Computed values

crystal; symmetry; functional; Curie Weiss temperature [K]
AgSr₂F₆; Cmce; DFT (r2SCAN); 1.8
Cu(IO₃)₂·2H₂O; P2₁/c; r²SCAN+rVV10; -1.6